DFT results

r2SCAN+rVV10 predicts that SrLa6OsBr12 (R-3) has a formation enthalpy of -1.96 eV per atom.

r2SCAN predicts that NaNbO3 (Pna21) (at 300 K) has a cubic-to-harmonic force ratio in percent at classical thermal displacements of 15, a four-phonon share of heat-carrying phonon scattering in per cent of 13 and a percent of lattice heat conduction due to interband phonon tunneling of 34.

DD-RSH-CAM gives O vacancy in Lu2WO6 (P2/c) (site 4g at 0.35 0.03 0.07) (remark: further charges may be stable) a (2+/1+) defect level above the top of the valence band of 4.24 eV, a (2+/1+) defect level below the bottom of the conduction band of 1.60 eV, a (1+/0) defect level above the top of the valence band of 4.55 eV and a (1+/0) defect level below the bottom of the conduction band of 1.29 eV.

r2SCAN gives LaNiIn3 (I4mm) a B0 of 74 GPa.

r2SCAN with HSE06 band edges predicts that O-site Cl in 3R-silver aluminate (at the chemical potentials of the host's decomposition phases) (remark: further charges may be stable) has a formation energy with the Fermi level at midgap of 3.72 eV.

HSE06 predicts that an orthorhombic AlGa2LaPt(100) slab (Imm2, no. 44) (slab thickness = 8.5 Å) has an electron work function of 3.82 eV.

r2SCAN predicts that tetragonal CrSi2Ti2 (P4/mbm, no. 127) has an average QTAIM charge of Ti of 1.27 e, an average QTAIM charge of Cr of 0.20 e and an average QTAIM charge of Si of -1.37 e.

HSE06 with spin–orbit coupling gives holes in the valence band of triclinic B2GaLi3O6 (P-1, no. 2) (remark: The holes are so heavy that they may hop rather than move in bands, which the calculation assumes) a peak thermoelectric power factor per relaxation time at room temperature of 6.3 ×10¹⁰ W/(m K² s), a peak thermoelectric power factor per relaxation time at 600 K of 6.9 ×10¹⁰ W/(m K² s) and a peak thermoelectric power factor per relaxation time at 900 K of 6.6 ×10¹⁰ W/(m K² s).

r2SCAN predicts that orthorhombic La3S4 (Cmmm, no. 65) has a mean density of states in a window of roughly ±0.2 eV centred on EF of 0.314 states/eV per atom, a VRH shear modulus G of 30.26 GPa, a Hill Young's modulus EH of 76.65 GPa, a Poisson's ratio (Hill) of 0.267, a longitudinal wave speed cL in a polycrystal of 4.636 km/s and a polycrystalline shear wave velocity of 2.616 km/s.

r2SCAN gives monoclinic Ga2La4P (C2/m, no. 12) a μ0M of 0.080 T and a spin polarization ratio at the Fermi level of 28 %.

r2SCAN predicts that monoclinic Al6Ca2Zn (C2/m, no. 12) has a bare plasma frequency ωpl of 4.73 eV, a r.m.s. Fermi speed of 7.31 ×10⁵ m/s, a resistivity–mean free path product (ρλ) of 17.0 ×10⁻¹⁶ Ω m², a minimum plasma frequency of 4.06 eV, a largest principal value of ωp of 5.43 eV and a resistivity × MFP along the best axis of 13.6 ×10⁻¹⁶ Ω m².

r2SCAN+rVV10 predicts that tetragonal HgLa5Te4 (I4/m, no. 87) has a Te 5s PDOS per atom integrated over occupied states of 1.6, a centroid of the occupied Te 5s PDOS (EF = 0) of -12.06 eV, a Te 5p PDOS per atom integrated over occupied states of 4.4 and a centroid of the occupied Te 5p PDOS (EF = 0) of -3.80 eV.

r2SCAN predicts that Hf3O5 (C2/c) has a V/N of 12.7 Å^3/atom.

r2SCAN gives a monoclinic BaCuP3Si2(001) slab (P21/m, no. 11) (Ba termination above 2 P) a surface energy γ of 0.63 J/m².

r2SCAN+rVV10 predicts that cubic ordered Hg0.25Cd0.75S (P-43m, no. 215) has a NN Cd–S separation of 2.53 Å and a NN Hg–S separation of 2.56 Å.

optB88-vdW gives ZnSnGePAs (P1) (-2% biaxial strain in the (001) plane) a mean density of states in a window of roughly ±0.2 eV centred on EF of 0.062 states/eV per atom.

r2SCAN gives L12 hafnium trialuminide a pressure coefficient of the highest-frequency mode of 5.0 cm-1/GPa, a mode gamma of the highest-energy phonon of 1.73, a lowest Grüneisen parameter among modes from 50 cm-1 upward of 1.53 and a bulk modulus B of 113 GPa.

r2SCANh, of the electrons alone, at long wavelengths predicts that monoclinic zinc tungstate has a refractive index anisotropy (Δn) of 0.148 and an index of refraction of 2.147. As measured, ZnWO4 (P2/c) has a refractive index of 2.2.

r2SCAN+rVV10 predicts that triclinic C10H6N4O5Zn (P-1, no. 2) has a me* of 14.00 mₑ.

r2SCAN+U predicts that rhombohedral Ni2O8P2Sr (R-3, no. 148) has a bulk/shear modulus ratio of 1.52, a longitudinal speed of sound of 5.89 km/s, a transverse sound velocity of 3.48 km/s, a mean sound speed of 3.86 km/s, a ΘD of 513 K and a minimal lattice thermal conductivity (k_min) of 1.4 W m-1 K-1.

r2SCAN+rVV10 gives C4H16Br6N2Sn (Pnnm) a NN N–H separation of 1.03 Å, a NN H–C separation of 1.08 Å and a NN Sn–Br separation of 2.62 Å.

r2SCAN gives hexagonal SbSc6Sn2 (P-62m, no. 189) a size of the spin moment per scandium atom with spin-orbit interaction included of 0.56 μB and a net spin moment μS from a spin-orbit calculation of 5.76 μB per formula unit.

r2SCAN predicts that orthorhombic F6GaKMg (Imma, no. 74) has a ΔE_hull of 19 meV atom⁻¹, a cohesive energy per atom of 4.46 eV per atom and a calculated density of 3.15 g/cm³.

r2SCAN predicts that orthorhombic AlGa2PdPt2Zr3 (Amm2, no. 38) has a Zr-4d N(EF) per eV per Zr atom of 0.38, a Pd-4d N(EF) per eV per Pd atom of 0.068, a Pt-5d N(EF) per eV per Pt atom of 0.13, a Ga-4s N(EF) per eV per Ga atom of 0.015, a Ga-4p N(EF) per eV per Ga atom of 0.12 and an Al-3p N(EF) per eV per Al atom of 0.098.